Computed values

| Compound | Case | Functional | Remark | Result |
|---|---|---|---|---|
| La2O3 glass | Yb replacing La | hybrid DFT (HSE06) | this method missed its lab check; a learned potential made the glass; often inside a band | std. dev. over sites, vertical level vs. VBM, 0 → -1 0.20 eV |
| amorphous LaAlO3 | interstitial Ti | hybrid DFT (HSE06) | this method missed its lab check; a learned potential made the glass | std. dev. over sites, vertical level vs. VBM, +4 → +3 0.17 eV; std. dev. over sites, vertical level vs. VBM, +3 → +4 0.38 eV; std. dev. over sites, vertical level vs. VBM, +2 → +3 0.35 eV; std. dev. over sites, vertical level vs. VBM, +1 → +2 0.40 eV; std. dev. over sites, vertical level vs. VBM, 0 → +1 0.38 eV |
| Si4N2O5 glass | Hf replacing Si | hybrid DFT (HSE06) | this method missed its lab check in oxides; a learned potential made the glass; HSE06 spreads holes too much in silica; only 3 of 6 sites gave a value; often inside a band | std. dev. over sites, vertical level vs. VBM, 0 → -1 0.42 eV |
| Al2O3 glass | Br interstitial | hybrid DFT (HSE06) | this method missed its lab check; a learned potential made the glass; often inside a band | std. dev. over sites, vertical level vs. VBM, 0 → +1 0.11 eV |
| AlN glass | vanadium replacing Al | hybrid DFT (HSE06) | this method missed its lab check in oxides; a learned potential made the glass; only 2 of 6 sites gave a value | std. dev. over sites, vertical level vs. VBM, +1 → +2 0.10 eV; std. dev. over sites, vertical level vs. VBM, 0 → -1 0.39 eV |
| Si2N2O glass | N self-interstitial | hybrid DFT (HSE06) | this method missed its lab check in oxides; a learned potential made the glass | std. dev. over sites, vertical level vs. VBM, +1 → 0 0.28 eV; std. dev. over sites, vertical level vs. VBM, 0 → +1 0.30 eV; std. dev. over sites, vertical level vs. VBM, 0 → -1 0.75 eV |
| TeO2 glass | H interstitial | hybrid DFT (HSE06) | this method missed its lab check; a learned potential made the glass; only 3 of 6 sites gave a value | std. dev. over sites, vertical level vs. VBM, -1 → 0 0.40 eV |
| Na2Si2O5 glass | Fe replacing Si | hybrid DFT (HSE06) | this method missed its lab check; a learned potential made the glass; HSE06 spreads holes too much in silica | std. dev. over sites, vertical level vs. VBM, +1 → 0 0.90 eV; std. dev. over sites, vertical level vs. VBM, 0 → -1 0.66 eV; std. dev. over sites, vertical level vs. VBM, -1 → 0 0.63 eV; std. dev. over sites, vertical level vs. VBM, -2 → -1 0.20 eV |
| ZrO2 glass | As replacing O | hybrid DFT (HSE06) | this method missed its lab check; a learned potential made the glass | std. dev. over sites, vertical level vs. VBM, 0 → +1 0.07 eV; std. dev. over sites, vertical level vs. VBM, 0 → -1 0.13 eV; std. dev. over sites, vertical level vs. VBM, -1 → 0 0.54 eV |
| Al2SiO5 glass | C interstitial | hybrid DFT (HSE06) | this method missed its lab check; a learned potential made the glass; HSE06 spreads holes too much in silica | std. dev. over sites, vertical level vs. VBM, +2 → +1 0.34 eV; std. dev. over sites, vertical level vs. VBM, +1 → +2 1.16 eV; std. dev. over sites, vertical level vs. VBM, +1 → 0 1.35 eV; std. dev. over sites, vertical level vs. VBM, 0 → +1 0.60 eV; std. dev. over sites, vertical level vs. VBM, -1 → 0 0.62 eV; std. dev. over sites, vertical level vs. VBM, -2 → -1 0.57 eV |
| amorphous HfO2 | Si on O's site | hybrid DFT (HSE06) | this method missed its lab check; a learned potential made the glass | std. dev. over sites, vertical level vs. VBM, -2 → -1 0.58 eV |
| Hf2Si2N2O5 glass | Ge replacing Si | hybrid DFT (HSE06) | this method missed its lab check in oxides; a learned potential made the glass; only 3 of 6 sites gave a value | std. dev. over sites, vertical level vs. VBM, +1 → 0 0.40 eV |